Computed values

| formula | space group | functional | result |
|---|---|---|---|
| Li2Ni3Zn4 | P-3m1 | DFT (r2SCAN) | unit-cell volume 108.9 Å³; number of atoms in the cell 9 |
| Cu$_2$Li$_2$SeSiTe$_3$ | #62 | DFT (r2SCAN) | unit-cell volume (36 atoms) 847.4 Å³ |
| V2MoN3 | R32 | DFT (PBEsol) | unit-cell volume (hexagonal axes, 18 atoms) 160.0 Å³ |
| cubic perovskite potassium niobate | - | DFT-LDA | unit-cell volume (Z = 1) 61.80 Å³ |
| CaPbAlTaO6 | R3 | DFT (r2SCAN) | unit-cell volume (hexagonal axes) 349.2 Å³; number of formula units Z 3 |
| BiS$_3$Sb | #12 | r2SCAN+D3(BJ) | unit-cell volume (20 atoms) 508.9 Å³ |
| beta-NiZn | #221 | DFT (r2SCAN) | unit-cell volume 23.21 Å³; number of atoms in the cell 2; volume per atom 11.60 Å³ |
| aluminum arsenide | #55 | r2SCAN+rVV10 | unit-cell volume 370.4 Å³; number of atoms in the cell 16 |
| CRuTiW | #187 | SevenNet-l3i5 (machine-learned potential) | unit-cell volume (8 atoms) 101.9 Å³ |
| lonsdaleite (C) | P63/mmc | RPBE | unit-cell volume 23.09 Å³; number of atoms in the cell 4 |
| Hf$_2$NOZr$_6$ | #139 | DFT (r2SCAN) | unit-cell volume 374.8 Å³; number of formula units Z 2; volume per atom 18.74 Å³ |
| Ag1 As1 Ba1 Te3 | P2₁/m, no. 11 | hybrid DFT (HSE06) | unit-cell volume (12 atoms) 375.7 Å³; volume per atom 31.31 Å³ |
| HfPtSe$_4$ | #12 | DFT-LDA | unit-cell volume (Z = 2) 263.6 Å³ |
| LiNbIrTl | F-43m | hybrid DFT (HSE06) | unit-cell volume 256.3 Å³; number of formula units Z 4; volume per atom 16.02 Å³ |
| CdSiTe$_3$ | #162 | r2SCAN+D4 | unit-cell volume (Z = 2) 304.0 Å³ |
| MnNb$_7$S$_{16}$ | #51 | r2SCAN+rVV10 | unit-cell volume 924.5 Å³; number of atoms in the cell 48 |